Calculated properties

Task: estimate the r2SCAN+rVV10 result for trigonal SnK2As2Se6 (P-3).
Answer: electron effective mass m* 0.49 mₑ

Task: estimate the PBEsol result for orthorhombic Pt3ScLu2Li3Si3 (Imm2) (remark: doubtful).
Answer: electron effective mass m* 0.56 mₑ

Task: estimate the HSE06+D3 result for CBr4 (I-42m) (at 1 GPa).
Answer: electron effective mass m* 1.14 mₑ

Q: What does r2SCAN+rVV10 give for orthorhombic FeTe (Cmme)?
A: The electron effective mass m* is 1.40 mₑ.